Calculated properties

crystal & symmetry & case & theory & result \\
\hline
tetragonal AuRh₂Si & P4/mmm, no. 123 & - & r²SCAN & width of hyperbolic range 0.00 eV; mean interband ε2 from 800 to 2500 nm 26 \\
inverse spinel MgGa2O4 & Imma & N on O's site, site 8i at 0.24 0.25 0.0 & r2SCAN with HSE06 band edges & zero phonon line (hole capture at charge -1) 2.52 eV; relaxation energy (hole capture at charge -1) 1.08 eV; mean phonon energy (hole capture at charge -1) 59 meV; lower bound on the Huang Rhys factor (hole capture at charge -1) 18.4; classical barrier to nonradiative capture (hole capture at charge -1) 0.48 eV; emission peak if radiative (hole capture at charge -1) 1.44 eV \\